{"formula": "AlO6RuSr2", "sg": "Fm-3m", "case": "T = 600 K", "xc": "r2SCAN", "frequency below which heat is carried (50%) [cm-1]": 133, "frequency below which heat is carried (90%) [cm-1]": 374}
{"formula": "SC16 GaAs", "sg": "Pa-3", "case": "at 300 K", "xc": "r2SCAN", "frequency below which heat is carried (50%) [cm-1]": 46, "frequency below which heat is carried (90%) [cm-1]": 118}